DFT results

r2SCAN gives the Rh-Ag-Cu compound RhAgCu2 in P4/mmm a conventional cell volume (Z = 1) of 53.63 Å³.